Simulation summary

With r²SCAN, we obtain for SnIr4Sc5 in P4/mmm, no. 123 an E_hull of 17 meV/atom, a cohesive energy per atom of 6.21 eV/atom, a total DOS at the Fermi energy of 0.24 per eV per atom, a bare electronic specific heat coefficient γ of 5.7 mJ/(mol K²), a D_calc of 10.31 g cm⁻³ and a heat of formation with spin-orbit effects included of -1.005 eV/atom.

With r²SCAN, we obtain for CuGeAsSe in R3m, no. 160 a vib. entropy (50 K) of 17.2 J/(mol K), a vib. entropy (100 K) of 49.6 J/(mol K), a vib. entropy (200 K) of 103.2 J/(mol K), a vib. entropy (298 K) of 139.6 J/(mol K), a vib. entropy (600 K) of 207.2 J/(mol K) and a vib. entropy (1000 K) of 257.6 J/(mol K).

Calculations on Ir6ZrY5 in Immm, no. 71 with r²SCAN yield an E_hull of 21 meV/atom, a cohesive energy per atom of 6.62 eV/atom, a total DOS at the Fermi energy of 0.37 per eV per atom, a bare electronic specific heat coefficient γ of 10.3 mJ/(mol K²), a D_calc of 11.94 g cm⁻³ and a heat of formation with spin-orbit effects included of -0.849 eV/atom.

Calculations on Ba3P4 in Fdd2, no. 43 with r2SCAN+rVV10 yield a heat capacity at constant volume (50 K) of 61.6 J/(mol K), a heat capacity at constant volume (100 K) of 113.4 J/(mol K), a heat capacity at constant volume (200 K) of 151.2 J/(mol K), a heat capacity at constant volume (298 K) of 163.1 J/(mol K), a heat capacity at constant volume (600 K) of 171.5 J/(mol K) and a heat capacity at constant volume (1000 K) of 173.6 J/(mol K).